Simulation summary

We ran r2SCAN meta-GGA on MgZrPd2Sb2 (space group I-42d, No. 122) and found that its maximum longitudinal piezoelectric coefficient e_33* is 0.29 C/m2, its largest longitudinal piezoelectric modulus d is 2.5 pC/N, its maximum shear piezoelectric charge constant is 5.1 pC/N, its abs(d_h) is 0.0 pC/N, its longitudinal g_max is 12.3 mV m/N and its square of the maximum thickness-mode electromechanical coupling factor is 0.2 %.
We ran r2SCAN meta-GGA on La3WO6(BO3) (space group P6_3, No. 173) and found that its maximum longitudinal piezoelectric coefficient e_33* is 2.93 C/m2 and its longitudinal g_max is 85.8 mV m/N.
When BeSiAsP (space group I2_12_12_1, No. 24) is calculated with r2SCAN meta-GGA, the maximum longitudinal piezoelectric coefficient e_33* is 0.20 C/m2, the largest longitudinal piezoelectric modulus d is 1.2 pC/N, the maximum shear piezoelectric charge constant is 2.2 pC/N, the abs(d_h) is 0.0 pC/N, the longitudinal g_max is 13.1 mV m/N and the square of the maximum thickness-mode electromechanical coupling factor is 0.2 %.
We ran r²SCAN+rVV10 and r²SCAN on ordered W0.25Mo0.75S2 (space group P-6m2, No. 187) and found that its maximum longitudinal piezoelectric coefficient e_33* is 0.04 C/m2, its largest longitudinal piezoelectric modulus d is 0.2 pC/N, its maximum shear piezoelectric charge constant is 0.5 pC/N, its abs(d_h) is 0.0 pC/N, its longitudinal g_max is 1.9 mV m/N and its square of the maximum thickness-mode electromechanical coupling factor is 0.0 %.
When Y2Ti2O7 (space group Cmc21) is calculated with r2SCAN meta-GGA, the maximum longitudinal piezoelectric coefficient e_33* is 2.59 C/m2, the abs(d_h) is 10.3 pC/N, the longitudinal g_max is 99.0 mV m/N, the square of the maximum thickness-mode electromechanical coupling factor is 14.5 %, the highest transverse thin-film piezoelectric coefficient e_31,f is 5.01 C/m2 and the highest figure of merit for piezoelectric energy harvesting is 52.3 GPa.
When Sr2MoO5 (space group P1, No. 1) is calculated with r2SCAN meta-GGA, the maximum longitudinal piezoelectric coefficient e_33* is 0.51 C/m2, the largest longitudinal piezoelectric modulus d is 6.1 pC/N, the maximum shear piezoelectric charge constant is 6.8 pC/N, the abs(d_h) is 2.3 pC/N, the longitudinal g_max is 73.8 mV m/N and the square of the maximum thickness-mode electromechanical coupling factor is 2.9 %.
When ZnBeTe2 (space group Pmn21) is calculated with r²SCAN+rVV10 and r²SCAN, the maximum longitudinal piezoelectric coefficient e_33* is 0.18 C/m2, the largest longitudinal piezoelectric modulus d is 1.8 pC/N, the maximum shear piezoelectric charge constant is 2.1 pC/N, the abs(d_h) is 0.5 pC/N, the longitudinal g_max is 21.3 mV m/N and the square of the maximum thickness-mode electromechanical coupling factor is 0.3 %.
We ran r2SCAN meta-GGA on BaSrMgWO6 (space group F-43m) and found that its maximum longitudinal piezoelectric coefficient e_33* is 0.50 C/m2, its largest longitudinal piezoelectric modulus d is 2.6 pC/N, its maximum shear piezoelectric charge constant is 4.5 pC/N, its abs(d_h) is 0.0 pC/N, its longitudinal g_max is 11.4 mV m/N and its square of the maximum thickness-mode electromechanical coupling factor is 0.4 %.
We ran r²SCAN+rVV10 and r²SCAN on ordered ZnTe0.5Se0.5 (space group I-42d, No. 122) and found that its maximum longitudinal piezoelectric coefficient e_33* is 0.02 C/m2, its largest longitudinal piezoelectric modulus d is 0.3 pC/N, its maximum shear piezoelectric charge constant is 0.6 pC/N, its abs(d_h) is 0.0 pC/N, its longitudinal g_max is 3.1 mV m/N and its square of the maximum thickness-mode electromechanical coupling factor is 0.0 %.
When ordered ZnSe0.5S0.5 (space group R3m, No. 160) is calculated with r2SCAN meta-GGA, the maximum longitudinal piezoelectric coefficient e_33* is 0.08 C/m2, the largest longitudinal piezoelectric modulus d is 0.8 pC/N, the maximum shear piezoelectric charge constant is 1.2 pC/N, the abs(d_h) is 0.2 pC/N, the longitudinal g_max is 10.3 mV m/N and the square of the maximum thickness-mode electromechanical coupling factor is 0.1 %.
We ran r²SCAN+rVV10 and r²SCAN on ordered CdGe0.5Si0.5As2 (space group I-4, No. 82) and found that its maximum longitudinal piezoelectric coefficient e_33* is 0.07 C/m2, its largest longitudinal piezoelectric modulus d is 0.8 pC/N, its maximum shear piezoelectric charge constant is 3.3 pC/N, its abs(d_h) is 0.0 pC/N, its longitudinal g_max is 6.0 mV m/N and its square of the maximum thickness-mode electromechanical coupling factor is 0.0 %.
When Zr7O11N2 (space group P1) is calculated with r2SCAN meta-GGA, the maximum longitudinal piezoelectric coefficient e_33* is 1.51 C/m2, the largest longitudinal piezoelectric modulus d is 9.5 pC/N, the maximum shear piezoelectric charge constant is 17.9 pC/N, the abs(d_h) is 5.1 pC/N, the longitudinal g_max is 33.1 mV m/N and the square of the maximum thickness-mode electromechanical coupling factor is 2.6 %.
When In2VO5 (space group Pna2_1, No. 33) is calculated with PBEsol+U, the maximum longitudinal piezoelectric coefficient e_33* is 0.19 C/m2, the largest longitudinal piezoelectric modulus d is 0.5 pC/N, the maximum shear piezoelectric charge constant is 2.1 pC/N, the abs(d_h) is 1.3 pC/N, the longitudinal g_max is 2.6 mV m/N and the square of the maximum thickness-mode electromechanical coupling factor is 0.1 %.
We ran r²SCAN+U and HSE06 on CrHPO3·2H2O (space group P212121) and found that its maximum longitudinal piezoelectric coefficient e_33* is 0.09 C/m2, its largest longitudinal piezoelectric modulus d is 1.7 pC/N, its maximum shear piezoelectric charge constant is 9.0 pC/N, its abs(d_h) is 0.0 pC/N, its longitudinal g_max is 39.1 mV m/N and its square of the maximum thickness-mode electromechanical coupling factor is 0.3 %.
We ran r²SCAN+rVV10 and r²SCAN on Mg3CdSe4 (space group P-43m) and found that its maximum longitudinal piezoelectric coefficient e_33* is 0.28 C/m2, its largest longitudinal piezoelectric modulus d is 5.7 pC/N, its maximum shear piezoelectric charge constant is 9.8 pC/N, its abs(d_h) is 0.0 pC/N, its longitudinal g_max is 84.8 mV m/N and its square of the maximum thickness-mode electromechanical coupling factor is 1.4 %.
When S4I2O15 (space group P1, No. 1) is calculated with r²SCAN+rVV10 and r²SCAN, the maximum longitudinal piezoelectric coefficient e_33* is 0.30 C/m2, the largest longitudinal piezoelectric modulus d is 7.3 pC/N, the maximum shear piezoelectric charge constant is 11.0 pC/N, the abs(d_h) is 2.3 pC/N, the longitudinal g_max is 104 mV m/N and the square of the maximum thickness-mode electromechanical coupling factor is 1.8 %.